{"compound": "tetragonal RuCo2Al3", "space_group": "P4/mmm", "method": "r²SCAN", "cell volume per atom [Å³ per atom]": 12.0}
{"compound": "orthorhombic Sr5CaAl2O8F2", "space_group": "Fmm2", "system": "point defect V_Al", "method": "HSE", "remark": "further charges may be stable", "(−1/−3) thermodynamic transition level above the valence band edge [eV]": 2.15, "(−1/−3) thermodynamic transition level below the conduction band edge [eV]": 3.84}
{"compound": "rhombohedral RbBrI6", "space_group": "R-3m", "method": "HSE", "calculated smallest direct gap [eV]": 2.062, "hole effective mass (harmonic mean over directions) [m_0]": 1.447}
{"compound": "GaN", "space_group": "P63mc", "method": "HSE", "calculated direct band gap [eV]": 2.17, "experimental value": "GaN (hexagonal, P63mc): band gap 3.44 eV (298 K)"}
{"compound": "CsMgF3", "space_group": "Pm-3m", "system": "electrons", "method": "HSE06+SOC", "thermopower at 900 K for a doping level of 1e+18 cm⁻³ [uV/K]": -530, "thermopower at 900 K for a doping level of 1e+19 cm⁻³ [uV/K]": -334, "thermopower at 900 K for a doping level of 1e+20 cm⁻³ [uV/K]": -153}
{"compound": "monoclinic TlInPbBr2I2", "space_group": "Cm", "method": "GGA-PBEsol", "remark": "doubtful", "hole effective mass (harmonic mean over directions) [m_0]": 0.798}
{"compound": "trigonal TlZnSbF6", "space_group": "P3", "method": "r²SCAN", "effective mass of electrons [m_0]": 0.87}
{"compound": "orthorhombic GaSbS3", "space_group": "Pnma", "method": "r²SCAN+rVV10", "magnitude of C_Q(Sb) [MHz]": 327, "highest Sb NQR frequency [MHz]": 97.9}